Calculated properties

Task: estimate the DFT-r2SCAN result for the (110) surface plane of AgSnSb (F-43m) (slab thickness = 4.8 Å).
Answer: mean distance to the closest neighbouring atom 2.795 angstrom, height difference between the highest and lowest nuclei in the film 2.666 angstrom and minimum interatomic distance 2.790 angstrom

Task: estimate the DFT-r2SCAN result for the (110) surface plane of Ca2LaRh (Cmcm) (slab thickness = 3.7 Å).
Answer: mean distance to the closest neighbouring atom 2.655 angstrom, height difference between the highest and lowest nuclei in the film 3.676 angstrom and minimum interatomic distance 2.263 angstrom

Task: estimate the DFT-PBEsol result for Rb2TiBr6 (I4/m) (constrained to the Rb2ZrBr6 lattice).
Answer: mean distance to the closest neighbouring atom 2.779 angstrom and average Ti-site bond length (6 nearest neighbors) 2.507 angstrom

Q: What does DFT-r2SCAN give for AuAg2Zn (I4/mmm) (constrained to the AuCu2Zn lattice)?
A: The mean distance to the closest neighbouring atom is 2.676 angstrom and the average Ag-site bond length (12 nearest neighbors) is 2.677 angstrom.

Task: estimate the DFT-r2SCAN result for InAl2PBi2 (P3m1) (on the lattice of InAl2PSb2).
Answer: mean distance to the closest neighbouring atom 2.590 angstrom and average Bi-site bond length (4 nearest neighbors) 2.701 angstrom

Task: estimate the DFT-r2SCAN result for LaGa2Si2 (P-3m1) (remark: doubtful: two programs disagree under PBEsol).
Answer: mean distance to the closest neighbouring atom 2.631 angstrom and average Ga-site bond length (4 nearest neighbors) 2.518 angstrom

Task: estimate the DFT-r2SCAN result for the (100) surface plane of Rb2MnHgCl6 (Fm-3m) (slab thickness = 7.2 Å) (remark: not the ground state; doubtful: the run may have ended in a false, metastable or unconverged electronic or spin state).
Answer: mean distance to the closest neighbouring atom 2.574 angstrom, height difference between the highest and lowest nuclei in the film 6.263 angstrom and minimum interatomic distance 2.272 angstrom

Q: What does DFT-PBEsol give for a (0001) film of ScZr3In3 (about 12 Å thick (on the ordered crystal's own axes), with Ga for the outermost In)?
A: The mean distance to the closest neighbouring atom is 2.898 angstrom, the out-of-plane distance between the outermost atoms is 9.660 angstrom and the distance from a substituted site to the nearest host atom in the film is 2.833 angstrom.

Task: estimate the DFT-r2SCAN result for Pt4Au3 (R3) (constrained to the Pt4Cu3 lattice).
Answer: mean distance to the closest neighbouring atom 2.658 angstrom and average Au-site bond length (12 nearest neighbors) 2.702 angstrom

Task: estimate the rVV10 result for AuInBrI3 (P1) (constrained to the AuGaBrI3 lattice).
Answer: mean distance to the closest neighbouring atom 2.669 angstrom and average In-site bond length (4 nearest neighbors) 2.739 angstrom

Task: estimate the DFT-PBEsol result for a (100) film of Pt4Ni5 (about 8 Å thick ({110} on the underlying cubic axes), with Cu for the outermost Ni).
Answer: mean distance to the closest neighbouring atom 2.504 angstrom, out-of-plane distance between the outermost atoms 6.536 angstrom and distance from a substituted site to the nearest host atom in the film 2.476 angstrom

Task: estimate the DFT-PBEsol result for TiNbAl4 (F-43m) (on the lattice of LuNbAl4).
Answer: mean distance to the closest neighbouring atom 2.773 angstrom and average Ti-site bond length (16 nearest neighbors) 3.112 angstrom

Task: estimate the DFT-r2SCAN result for LuTiN2 (R-3m) (constrained to the YTiN2 lattice).
Answer: mean distance to the closest neighbouring atom 2.239 angstrom and average Lu-site bond length (6 nearest neighbors) 2.343 angstrom

Task: estimate the DFT-r2SCAN result for AlBNAs (Pmm2) (constrained to the AlBNP lattice).
Answer: mean distance to the closest neighbouring atom 1.784 angstrom and average As-site bond length (2 nearest neighbors) 2.058 angstrom

Q: What does rev-vdW-DF2 give for Ti3SeTe5 (P3m1) (on the lattice of Zr3SeTe5)?
A: The mean distance to the closest neighbouring atom is 2.765 angstrom and the average Ti-site bond length (6 nearest neighbors) is 2.780 angstrom.

Task: estimate the DFT-r2SCAN result for V3WCN2 (Imm2) (+2.4% biaxial strain in (010), no Poisson relaxation).
Answer: mean distance to the closest neighbouring atom 2.061 angstrom, shortest N nearest-neighbour distance 2.072 angstrom and first-shell N bond distance (max.) 2.175 angstrom

Q: What does DFT-HSE06 give for LuInW2O8 (P-3m1) (on the lattice of ScInW2O8)?
A: The mean distance to the closest neighbouring atom is 1.899 angstrom and the average Lu-site bond length (6 nearest neighbors) is 2.190 angstrom.

Q: What does DFT-r2SCAN give for Pb4SSeTe2 (P3m1) (constrained to the Hg4SSeTe2 lattice)?
A: The mean distance to the closest neighbouring atom is 2.797 angstrom and the average Pb-site bond length (4 nearest neighbors) is 2.829 angstrom.

Q: What does DFT-PBEsol give for a (100)-oriented film of TiPt3 (thickness ≈ 8 Å, Ni substituted for the outermost Pt)?
A: The mean distance to the closest neighbouring atom is 2.479 angstrom, the out-of-plane distance between the outermost atoms is 5.313 angstrom and the distance from a substituted site to the nearest host atom in the film is 2.445 angstrom.

Task: estimate the DFT-HSE06 result for CaCuTeF (P4/nmm) (+1.5% biaxial strain in the (001) plane, other dimensions held).
Answer: mean distance to the closest neighbouring atom 2.545 angstrom, shortest Te nearest-neighbour distance 2.680 angstrom and first-shell Te bond distance (max.) 2.680 angstrom

Task: estimate the DFT-r2SCAN result for PdCu4Sb (F-43m) (under +1.12% shear between [001] and [110]).
Answer: mean distance to the closest neighbouring atom 2.571 angstrom, shortest Sb nearest-neighbour distance 2.858 angstrom and first-shell Sb bond distance (max.) 3.016 angstrom

Task: estimate the DFT-HSE06 result for Na3BiS4 (I-43m) (constrained to the Na3SbS4 lattice).
Answer: mean distance to the closest neighbouring atom 2.629 angstrom and average Bi-site bond length (4 nearest neighbors) 2.430 angstrom

Q: What does DFT-PBEsol give for a (010)-oriented film of Rh3CuZn2 (~13 Å thick ({110} of the parent cubic lattice), outermost Cu replaced by Ni)?
A: The mean distance to the closest neighbouring atom is 2.527 angstrom, the out-of-plane distance between the outermost atoms is 10.90 angstrom and the distance from a substituted site to the nearest host atom in the film is 2.462 angstrom.

Q: What does DFT-r2SCAN give for Hf8Ni (I4/mmm) (constrained to the Ta8Ni lattice)?
A: The mean distance to the closest neighbouring atom is 2.760 angstrom and the average Hf-site bond length (14 nearest neighbors) is 3.013 angstrom.